Calculated properties

optB88-vdW predicts that rhombohedral InFeF6 (R-3m, No. 166) (remark: not the ground state) has a total spin moment of 2.15 μB/formula unit.

r2SCAN+SOC gives tetragonal Fe2YGeSi (I4mm, No. 107) (remark: doubtful: the cells may be in different spin or electronic states, so their differences needn't come from the stated change) a total spin moment per formula unit of 1.66 μB.